Computed values

| compound | symmetry | theory | result |
|---|---|---|---|
| monoclinic Au₃Cu₂Pd₂ | C2/m, #12 | DFT-r2SCAN | unscreened plasma frequency 5.82 eV; Fermi-surface rms average of vF 8.11 ×10⁵ m/s; electrical resistivity times electron MFP 12.7 ×10⁻¹⁶ Ω m²; lowest plasma frequency ωp 5.35 eV; ħω_p (max) 6.55 eV; ρλ product along the best axis 10.9 ×10⁻¹⁶ Ω m² |
| rhombohedral Au₆K₈O | R3̄, #148 | DFT-r2SCAN | energy above the ground-state hull 48 meV per atom; atomisation energy per atom 2.47 eV/atom; D_calc 5.01 g/cm³; DFT+SOC formation energy -0.411 eV/atom |